Q: What does r²SCAN give for β-ruthenium tetraphosphide (temperature: 300 K)?
A: The phonon thermal conductivity in the a direction inside one 100 nm grain is 13 W/m-K, the grain-interior phonon thermal conductivity parallel to b at 100 nm grain size is 13 W/m-K and the c-axis lattice thermal conductivity of a single 100 nm grain is 12 W/m-K.

Q: What does r²SCAN give for NaGaGe2O6 (C2/c) (at 300 K)?
A: The phonon thermal conductivity in the a direction inside one 100 nm grain is 2.3 W/m-K, the grain-interior phonon thermal conductivity parallel to b at 100 nm grain size is 2.6 W/m-K and the c-axis lattice thermal conductivity of a single 100 nm grain is 3.8 W/m-K.